Compound, Space group, System, Functional, Result, measured
intermetallic Sc4FeGa3, P4/mmm, -, r2SCAN, magnetic moment 0.12 μB/atom, -
LuAgMo2O8 (lutetium silver molybdenum oxide), P-3m1, -, N12-SX, computed minimum direct band gap 4.875 eV, "LuAgMo2O8 (scheelite-type, I41/a): band gap = 3.08 eV"
Fr2Tl3Cl5 (francium thallium chloride), C2/m, -, r2SCAN+rVV10, electron effective mass along b 0.56 mₑ; m_e* (2° from [001]) 1.0 mₑ; effective mass of conduction electrons along a direction inclined 2° to the reciprocal lattice vector a* 3.1 mₑ, -
Na2MgMoO4 (sodium magnesium molybdenum oxide), Pmn21, transition: Néel, r2SCAN fit to orders, T_N^MF (total-energy mapping) 202 K; Curie-Weiss temperature from energy mapping -210 K; magnon bandwidth from energy mapping 53 meV; magnon speed from a fit to the energies of magnetic configurations 36.1 km s⁻¹, -
intermetallic Y2Ni3Al9, Cmcm, -, r2SCAN, reflectance at 450 nm 56 %; reflectance at 550 nm 58 %; reflectance at 633 nm 57 %; reflectance at 650 nm 56 %, -
Y3MgN (yttrium magnesium nitride), R-3c, -, r2SCAN, ρ × λ (worst axis) 85.2 ×10⁻¹⁶ Ω m², -
Ta2Fe6C, I4/mmm, -, r2SCAN, magnetic moment 1.56 μB/atom, -
intermetallic YIrAl11, C2/m, -, r2SCAN, electric field gradient V_zz at Y -2.24 ×10²¹ V/m²; Y-site field-gradient asymmetry parameter 0.44, -